Within r²SCAN+rVV10 with HSE06 band edges, Ca2Ta2O7(100) with a Sr2ZnN2(001) overlayer is found to have a hole barrier from Sr2ZnN2 into Ca2Ta2O7 of 2.75 eV and an electron barrier from Ca2Ta2O7 into Sr2ZnN2 of 0.65 eV.

Within r²SCAN+rVV10, AgAlSe2(110) with a MgGeAs2(110) overlayer (remark: not checked against measurements) is found to have a hole barrier from MgGeAs2 into AgAlSe2 of 0.58 eV and an electron barrier from AgAlSe2 into MgGeAs2 of 0.02 eV.

Within r²SCAN+rVV10 with HSE06 band edges, I4/mcm RbN3(100) on P-3m1 CaMg2As2(0001) is found to have a hole barrier from RbN3 into CaMg2As2 of -3.23 eV and an electron barrier from CaMg2As2 into RbN3 of 0.491 eV.

RuAl2(111) with an AlSb(110) overlayer was studied in r²SCAN+rVV10 with HSE06 band edges, where its hole barrier from AlSb into RuAl2 equals -0.851 eV and its electron barrier from RuAl2 into AlSb equals 0.110 eV.

Within r²SCAN+rVV10 with HSE06 band edges, Ba3P2O8(0001) with a Na3As(0001) overlayer is found to have a hole barrier from Na3As into Ba3P2O8 of 4.10 eV and an electron barrier from Ba3P2O8 into Na3As of -2.24 eV.

Within r²SCAN+rVV10 with HSE06 band edges, YCrO3(110) with a Sr2Si(100) overlayer is found to have a hole barrier from Sr2Si into YCrO3 of 1.98 eV and an electron barrier from YCrO3 into Sr2Si of -1.66 eV.

hexagonal MoS2(0001) with a Ba3As2O8(0001) overlayer was studied in r²SCAN+rVV10 with HSE06 band edges, where its hole barrier from Ba3As2O8 into MoS2 equals -0.07 eV and its electron barrier from MoS2 into Ba3As2O8 equals 4.75 eV.

Within r²SCAN+rVV10 with HSE06 band edges, SnSb2Te4(0001) with a SrTiO3(110) overlayer is found to have a hole barrier from SrTiO3 into SnSb2Te4 of -2.69 eV and an electron barrier from SnSb2Te4 into SrTiO3 of 0.428 eV.

Within r²SCAN+rVV10 with HSE06 band edges, Fm-3m GeTe(100) on C2/m As2Te3(100), fit 2 is found to have a hole barrier from GeTe into As2Te3 of 0.690 eV and an electron barrier from As2Te3 into GeTe of 0.306 eV.

Within r²SCAN+rVV10 with HSE06 band edges, BiOF(001) with a GeSb2Te4(0001) overlayer is found to have a hole barrier from GeSb2Te4 into BiOF of 2.67 eV and an electron barrier from BiOF into GeSb2Te4 of -1.31 eV.

V2O5(001) with a GeSb2Te4(0001) overlayer was studied in r²SCAN+rVV10 with HSE06 band edges, where its hole barrier from GeSb2Te4 into V2O5 equals 2.48 eV.

Within r²SCAN+rVV10 with HSE06 band edges, Si(110) with a GaAs(110) overlayer, fit 3 is found to have a hole barrier from GaAs into Si of 0.0868 eV and an electron barrier from Si into GaAs of 0.277 eV. Measurements on the interface of Si with GaAs find a valence band offset of 0.05 eV (Si's edge is the higher, (110) face, amorphous Si on GaAs(110), photoemission) and a conduction band offset of 0.19 eV (in size, (110) face, amorphous Si on GaAs(110), photoemission).

Within r²SCAN+rVV10 with HSE06 band edges, SnO2(110) with a RbCl(100) overlayer is found to have a hole barrier from RbCl into SnO2 of 1.24 eV and an electron barrier from SnO2 into RbCl of 4.68 eV.

Within r²SCAN+rVV10 with HSE06 band edges, FeSi(110) with an InOF(101) overlayer is found to have a hole barrier from InOF into FeSi of -2.43 eV and an electron barrier from FeSi into InOF of -0.740 eV.

Within r²SCAN+rVV10 with HSE06 band edges, P41212 SiO2(001) on P42/mnm SnO2(100) is found to have a hole barrier from SiO2 into SnO2 of 0.03 eV and an electron barrier from SnO2 into SiO2 of 4.74 eV.

Within r²SCAN+rVV10 with HSE06 band edges, K2SO4(001) with a Cu3TaS4(110) overlayer is found to have a hole barrier from Cu3TaS4 into K2SO4 of 2.34 eV and an electron barrier from K2SO4 into Cu3TaS4 of -2.39 eV.

Si(100) with a RbHoSe2(10-11) overlayer was studied in r²SCAN+rVV10 with HSE06 band edges (remark: 4f levels left out), where its hole barrier from RbHoSe2 into Si equals -1.12 eV and its electron barrier from Si into RbHoSe2 equals 0.332 eV.

Within r²SCAN+rVV10 with HSE06 band edges, Ca4Sb2O(001) with an InAs(110) overlayer is found to have a hole barrier from InAs into Ca4Sb2O of -0.37 eV and an electron barrier from Ca4Sb2O into InAs of -1.45 eV.

Within r²SCAN+rVV10 with HSE06 band edges, ZnPtF6(11-20) with a LaCuOS(001) overlayer is found to have a hole barrier from LaCuOS into ZnPtF6 of 2.75 eV and an electron barrier from ZnPtF6 into LaCuOS of 1.34 eV.

Within r²SCAN+rVV10 with HSE06 band edges, Ge(110) with a Ga2AsP(100) [zincblende (110)] overlayer is found to have a hole barrier from Ga2AsP into Ge of -0.755 eV and an electron barrier from Ge into Ga2AsP of 0.334 eV.

Within r²SCAN+rVV10 with HSE06 band edges, cubic CdSe(110) with a ZnRh2O4(110) overlayer is found to have a hole barrier from ZnRh2O4 into CdSe of 0.0476 eV and an electron barrier from CdSe into ZnRh2O4 of 1.59 eV.

P-3m1 CaMg2N2(10-11) on P4/mmm K2PdCl4(001) was studied in r²SCAN+rVV10 with HSE06 band edges, where its hole barrier from CaMg2N2 into K2PdCl4 equals 2.04 eV and its electron barrier from K2PdCl4 into CaMg2N2 equals 2.30 eV.

Within r²SCAN+rVV10 with HSE06 band edges, Si3Ge(112) [diamond structure (110)] with a Rb2PtCl6(110) overlayer is found to have a hole barrier from Rb2PtCl6 into Si3Ge of -1.53 eV and an electron barrier from Si3Ge into Rb2PtCl6 of 0.66 eV.

Within r²SCAN+rVV10 with HSE06 band edges, Pm-3m CsAu(100) on Fd-3m Si(100) is found to have a hole barrier from CsAu into Si of -0.518 eV and an electron barrier from Si into CsAu of -0.564 eV.